DFT results

Crystal, Space group, Case, Functional, Remark, Result, experimental value
potassium antimonide KSb2, "C2/m, #12", -, HSE06 with spin–orbit coupling, -, undoped Seebeck coefficient along the best-conducting direction at 600 K -362 uV/K; undoped Seebeck coefficient along the best-conducting direction at 900 K -266 uV/K; undoped Seebeck coefficient along the second-best conducting direction at 600 K -135 uV/K; undoped Seebeck coefficient along the second-best conducting direction at 900 K -50 uV/K; 600 K undoped thermopower along the axis of third-highest σ 153 uV/K; 900 K undoped thermopower along the axis of third-highest σ 103 uV/K, -
MnFe14Si, Pm-3m, -, r2SCAN, -, cell volume per atom 12 Å^3/atom, -
sodium barium cadmium antimonide NaBaCdSb, "F-43m, #216", -, HSE06, -, calculated lowest direct band-gap energy E_dir 0.873 eV; Voigt–Reuss–Hill shear modulus 10.15 GPa; E_VRH 26.83 GPa; elastic modulus C11 43.21 GPa; elastic modulus C12 15.95 GPa; elastic modulus C44 8.33 GPa, -
C12H8O4Pb, "C2/c, #15", -, r²SCAN with spin–orbit coupling, -, valence-band spin-splitting energy 0.00 meV; valence-band spin-splitting coefficient α 0.00 eV Å; spin splitting of the conduction band 0.00 meV; coefficient α of the linear-in-k spin splitting in the conduction band 0.00 eV Å, -
lithium zirconium tungsten nitride Li2ZrWN4, "Pmn21, #31", -, r2SCAN, -, effective mass of holes in the c direction 1.0 mₑ; m_h* (∥ a) 2.2 mₑ; hole eff. mass (b direction) 2.8 mₑ, -
intermetallic ScTi3, "Pmmn, #59", -, r2SCAN, -, V_zz(Sc) 1.94 ×10²¹ V/m²; η_Q(Sc) 0.00; magnitude of the Sc quadrupole coupling constant 10.3 MHz; highest-frequency Sc NQR line 2.22 MHz, -
zirconium hydride Zr2H3, "P42/mcm, #132", -, r2SCAN, -, formation energy per atom -0.6 eV/atom, -
intermetallic Ni4ZnGa, "C2/m, #12", -, r2SCAN, -, spectral width of the hyperbolic regime 0.00 eV; absorptive part ε_2 of the interband dielectric function averaged from 800 to 2500 nm 33, -
C8H20Cl4N2Pb, "P21/c, #14", "H vacancy defect, crystallographic site 4e, x/a = 0.48, y/b = 0.71, z/c = 0.28", HSE06, "further charges may be stable; By its imaginary polar vibration the perfect crystal would distort at 0 K, and these numbers are for the undistorted form", charge-state transition level (+/0) referenced to the VBM 0.94 eV; charge-state transition level (+/0) under the CBM 2.95 eV, -
intermetallic Zr2Fe3Al, "P63/mmc, #194", -, PBEsol, -, calculated band gap 0.0 eV, -
francium potassium aluminum fluoride Fr2KAl3F12, "R-3m, #166", -, r2SCAN, -, K 3p PDOS per atom integrated over occupied states 6.0; occupied K 3p band center relative to the valence band maximum -8.89 eV; Al 3p PDOS per atom integrated over occupied states 0.5; occupied Al 3p band center relative to the valence band maximum -3.49 eV; F 2p PDOS per atom integrated over occupied states 5.7; occupied F 2p band center relative to the valence band maximum -1.71 eV, -
Cu2CdSiSe2S2, "C2, #5", -, r2SCAN, -, slope of E_g versus pressure 55.8 meV/GPa; calculated ∂E_g/∂(ln V) -4.12 eV; calculated rate of change of the minimum vertical gap with the natural logarithm of volume -4.12 eV; bulk modulus 73.9 GPa, -
zinc-blende SiGe, -, "F in an interstitial position complexed with an As substitutional on Si, ordered alloy phase", HSE06, shallow levels aren't counted, lower limit of the stable charge-state range 0 e, -
C in place of Si at the interface of C49-TiSi2(021) on Si(110), -, 1.19×10¹⁴ per cm², HSE06, the contact is strongly strained; an idealized interface; the same calculation in r2SCAN failed its lab check, "total energy with the impurity replacing Si in the interior of Si minus that with it at the main interface site 0.94 eV; energy at the substitutional site in the third Si atomic layer relative to the main interface site 0.60 eV; energy at the substitutional site in the second Si atomic layer relative to the main interface site 0.00 eV; ΔE vs. main interface site (Si site, atomic layer 1 of Si) 0.19 eV; −E_seg for a dopant on the Si site in bulk C49-TiSi2, with E_seg = E(main interface site) − E(bulk) 1.77 eV", -
tungsten molybdenum sulfide WMo2S6, "P3m1, #156", -, r²SCAN+rVV10, -, V_zz(W) -17.6 ×10²¹ V/m²; η_Q(W) 0.00, -
CuZn5Ga, C2/c, -, r2SCAN, -, ε_1 at 633 nm -20; imaginary part of the dielectric constant at a wavelength of 633 nm 38, -
intermetallic RbMg4Bi3, "P4/mmm, #123", -, r²SCAN+rVV10, -, density 5.23 g/cc; signed distance to the hull of all other phases (positive above) -39 meV/atom; cohesive energy of the solid 2.43 eV/atom, -
MgMnGaO4, P4122, -, r²SCAN+U, -, ΔE_hull 33 meV/atom; density 4.75 g/cc, -
intermetallic CuAl, "Pm-3m, #221", -, r2SCAN, -, density 5.822 g/cc; mean nearest-neighbour distance 2.560 Å; lattice parameter a 2.956 Å; shortest interatomic distance involving Cu 2.560 Å, "CuAl (η, C2/m): density = 5.31 g/cm³"
intermetallic CoInSn, "Fddd, #70", "3d core orbital of indium, reference: indium, in space group 139", r2SCAN, -, Fermi-referenced E_B 443.82 eV; core-level shift -0.08 eV; initial-state shift -0.12 eV; screening contribution to the core-level shift 0.04 eV, -
kiddcreekite Cu6SnWS8, -, "W-on-Sn antisite, defect formation energy minimized over growth conditions", r²SCAN with HSE06 band edges, further charges may be stable, formation energy in the +2 charge state with the Fermi level at the valence band maximum -0.32 eV; formation energy in the +1 charge state with the Fermi level at the valence band maximum 0.28 eV; formation energy in the 0 charge state with the Fermi level at the valence band maximum 1.27 eV, -
neodymium ruthenium oxide NdRu2O5, "Pnma, #62", -, r2SCAN, -, density 7.69 g/cc; signed distance to the hull of all other phases (positive above) 36 meV/atom; electronic DOS g(E_F) 0.19 per eV per atom, -
tantalum mercury bromide Ta2HgBr6, "C2/m, #12", -, HSE03, -, calculated band gap 0.0 eV, -
Ag2CdHfS2Te2, Fmm2, -, r2SCAN, -, formation energy per atom -0.6 eV/atom, -
cerium chromium sulfide Ce5Cr2S12, "C2/m, #12", -, r2SCAN, -, ω_p 0.18 eV; rms band velocity at the Fermi level 0.14 ×10⁵ m/s; interconnect figure of merit ρλ 253 ×10⁻¹⁶ Ω m²; lowest free-carrier plasma energy 0.15 eV; maximum plasma frequency 0.22 eV; ρλ product along the best axis 174 ×10⁻¹⁶ Ω m², -
AlSiCN, "R3m, #160", "temperature: 300, grain: 20", r2SCAN, -, "highest principal lattice thermal conductivity (LTC) at 300 K from an r2SCAN phonon BTE calculation 275.57 W m-1 K-1; r2SCAN-BTE orientationally averaged lattice thermal conductivity at 300 K in the isotopically pure limit 269.07 W m-1 K-1; four-phonon scattering fraction for heat-carrying modes at 300 K from the Boltzmann transport equation with r2SCAN 1.5 %; phonon mean free path at 50% cumulative lattice thermal conductivity at 300 K (BTE, r2SCAN) 236.6 nm; κ_lat along the a axis at 300 K from the phonon Boltzmann equation in r2SCAN 275.57 W m-1 K-1; lattice thermal cond. κ_latt ∥ b (T = 300 K, r2SCAN, Boltzmann eq.) 275.57 W m-1 K-1", -
silver zinc nickel fluoride AgZnNiF6, "C2/c, #15", -, r²SCAN+U, -, V_zz(Ni) 2.13 ×10²¹ V/m²; η_Q(Ni) 0.17; magnitude of the Ni quadrupole coupling constant 8.36 MHz; highest-frequency Ni NQR line 4.20 MHz, -
GeSe/Sb2Te2Se van der Waals heterostructure, -, -, r²SCAN+rVV10 with HSE06 band edges, this method failed a lab check: barrier for holes, VBO (Sb2Te2Se − GeSe) -0.206 eV, -
thallium silver telluride Tl3AgTe2, "P21/c, #14", -, "AMSET without the carriers' screening of phonons (r²SCAN's bands fitted to HSE06's, with spin-orbit coupling)", -, "ratio of POP to total scattering rate for holes in the pristine crystal at T = 600 K 93 %; AMSET peak σS² along the most favorable axis divided by σS² along the least favorable axis at equal p-type doping and 600 K 2.0; p-type PF_max (AMSET, best axis, 600 K) 8.7 μW/(cm K²); AMSET electrical conductivity at 600 K for a hole concentration of 10¹⁹ cm⁻³ 13 S/cm; μ_p from AMSET at 600 K and 10¹⁹ holes/cm³ 8 cm² V⁻¹ s⁻¹", -
titanium manganese ruthenium phosphide TiMn3RuP4, "C2/m, #12", -, r²SCAN+rVV10, -, "largest site-resolved magnetic moment 3.24 μB; magnetization 0.00 T; absolute spin polarisation at the Fermi level 0.00 %; lowest energy among non-FM spin configurations, referenced to FM -29.7 meV per magnetic atom", -
intermetallic Pt4GaAl3, "R3, #146", -, r2SCAN, -, formation energy per atom -1.0 eV/atom, -
(Ag0.875Cu0.125)2ZnSiS4, "Pc, #7", random substitutional alloy, HSE06, -, calculated band gap 2.9 eV, -